| Formula | Symmetry | Case | Theory | Result |
|---|---|---|---|---|
| tetragonal magnesium arsenide MgAs2 | No. 98 | - | PET-OMAD-S (machine-learned potential) | isotropic shear modulus μ (Hill approximation) 14.56 GPa; E_Hill 38.67 GPa; elastic tensor component C11 41.77 GPa; elastic tensor component C12 33.40 GPa; elastic tensor component C13 30.81 GPa; elastic tensor component C33 71.85 GPa |
| tetragonal strontium silver bismuth antimonide Sr2Ag4BiSb3 | No. 115 | - | r2SCAN+rVV10 | density of states at the Fermi energy 0.25 per eV per atom |
| triclinic AgAuBr2Cl2 | No. 2 | -1.5% equibiaxial strain in (001) | PET-MAD-S 1.6+D3(BJ) (machine-learned potential) | atomic volume 25.6 Å^3/atom |
| Sc3Mg2Al | P4/mmm | - | DFT (r2SCAN) | shear modulus μ 36.1 GPa; modulus of elasticity in tension 90.2 GPa; Poisson's ratio σ 0.25; mass density 2.67 g/cm^3; bulk modulus (K) 59.5 GPa; universal anisotropy 4.1 |